First-principles data

Task: estimate the r²SCAN+U result for Ba4Mo2TcO12 (P63mc).
Answer: formation energy per atom -2.6 eV/atom

Task: estimate the r²SCAN+U+rVV10 result for HfV2O5 (P21/c).
Answer: formation energy per atom -3.0 eV/atom

Q: What does r²SCAN+U+rVV10 give for CrTiF8 (P-1)?
A: The formation energy per atom is -3.1 eV/atom.

Task: estimate the r²SCAN+rVV10 result for Li3Sc3TiTe8 (R-3m).
Answer: formation energy per atom -1.2 eV/atom